CeTiV2O6 in P1 was studied in r2SCAN+U, where its net magnetic moment equals 0.00 μB/atom.

Sr2Cu(AsO4)2 in C2/m was studied in r2SCAN+U, where its net magnetic moment equals 0.00 μB/atom.

Within r2SCAN+rVV10, NiCo3Te8 in R-3m is found to have a net magnetic moment of 0.00 μB/atom.

Cr3Ni12In in P4/mmm was studied in r2SCAN meta-GGA, where its net magnetic moment equals 0.36 μB/atom.

Within r2SCAN meta-GGA, rhombohedral Pu3AlRb2O12 in R-3m, #166 is found to have a net magnetic moment of 0.28 μB/atom.

Within r2SCAN meta-GGA, cubic GeSe in P213, #198 is found to have a net magnetic moment of 0.00 μB/atom.

hexagonal Ag8Pt7Ba3 in P-62m, #189 was studied in r2SCAN meta-GGA, where its net magnetic moment equals 0.00 μB/atom.

trigonal V2MnBaLi2O8 in P-3, #147 was studied in r2SCAN+U, where its net magnetic moment equals 0.00 μB/atom.

Within r2SCAN meta-GGA, tetragonal MgAg2GeS4 in I-4, #82 is found to have a net magnetic moment of 0.00 μB/atom.

BaFeH2P3O11 in P1 was studied in r2SCAN+U, where its net magnetic moment equals 0.00 μB/atom.

Within DFT (PBEsol), L12 HfAl3 in Pm-3m is found to have a net magnetic moment of 0.00 μB/atom.

Within r2SCAN meta-GGA, LuSc3Se4 in Pm-3m is found to have a net magnetic moment of 0.00 μB/atom.

orthorhombic NpInO4 in Cmmm, #65 was studied in r2SCAN+U, where its net magnetic moment equals 0.00 μB/atom.

Within r2SCAN meta-GGA, hexagonal ZnHf2C in P63/mmc, #194 is found to have a net magnetic moment of 0.00 μB/atom.

the (110) monoclinic FeF2 surface in C2/m, #12 (slab thickness = 6.5 Å) was studied in DFT (PBEsol) (remark: not the ground state), where its net magnetic moment equals 1.33 μB/atom.

Within r2SCAN+rVV10, monoclinic ordered La4Sb1.5P1.5 in C2, #5 is found to have a net magnetic moment of 0.04 μB/atom.